| crystal | symmetry | method | result |
|---|---|---|---|
| CaO | Cmcm, #63 | MACE-MPA-0+D3(BJ) (machine-learned potential) | volume of the unit cell (Z = 8) 237.3 Å³ |
| BaMgSe2 | R3m | GGA-PBEsol | volume of the unit cell (hexagonal axes) 321.2 Å³; number of formula units Z 3 |
| Cs2NaScCl6 double perovskite | Fm-3m | LDA | volume of the unit cell (Z = 4) 1056 Å³ |
| antiperovskite Mn3GaC | Pm-3m, #221 | GGA-PBEsol | volume of the unit cell (Z = 1) 53.25 Å³ |
| KMgAsTe3 | P2_1/m, #11 | r²SCAN+rVV10 | volume of the unit cell 397.7 Å³; number of atoms in the cell 12; volume per atom 33.14 Å³ |
| In2GaP2As | I-4m2 | GFN1-xTB (tight binding) | volume of the unit cell 302.2 Å³; number of atoms in the cell 12 |
| TiSn15O32 | Fmmm, #69 | B3LYP | volume of the unit cell (Z = 4) 2350 Å³; volume per atom 12.24 Å³ |
| RuRh2Pt | I-4m2, #119 | r²SCAN+SOC | volume of the unit cell 112.1 Å³; number of formula units Z 2 |
| Td-WTe2 | - | PBE+D3(BJ) | volume of the unit cell (12 atoms) 294.3 Å³ |
| ZrSi2O6 | C222, #21 | PET-OMat-S (machine-learned potential) | volume of the unit cell (Z = 2) 313.7 Å³ |
| TaRuPtPd | Pmmm, #47 | r²SCAN | volume of the unit cell (Z = 1) 60.00 Å³ |
| KSrI3 | Cmcm, #63 | PET-MAD-S 1.6 (machine-learned potential) | volume of the unit cell 874.1 Å³; number of atoms in the cell 20 |